DFT results

W7VZn16O32 (C2) by r²SCAN+U -> unit cell volume 1471 Å³, number of formula units Z 2
AlTa (P4/mmm) by DFT (LDA) -> unit cell volume (Z = 1) 31.95 Å³
TiTaNbRu3 (Pmm2) by DFT-r2SCAN -> unit cell volume 183.9 Å³, number of atoms in the cell 12, volume per atom 15.32 Å³
MoTlCs2F6 (Fm-3m) by r²SCAN+U -> unit cell volume (Z = 4) 836.4 Å³
Co4Nb4SiGe3 (P-43m) by DFT-PBEsol -> unit cell volume (12 atoms) 177.8 Å³, volume per atom 14.82 Å³
C15 Al2Pu by DFT-r2SCAN (remark: not the ground state) -> unit cell volume 480.1 Å³, number of atoms in the cell 24
HgZnS2 (Pmn2_1) by DFT-HSE06 -> unit cell volume 191.5 Å³, number of formula units Z 2
Al2Ga2PSb3 (P1) by DFT-r2SCAN -> unit cell volume 213.6 Å³, number of formula units Z 1